DFT results

CsNbB2O6 in Pmn21 was studied in GGA-PBE, where its total magnetic moment equals 0.00 μB per formula unit.
Within r2SCAN meta-GGA, Ca3Sc4Bi4 in Immm is found to have a total magnetic moment of 0.00 μB per formula unit.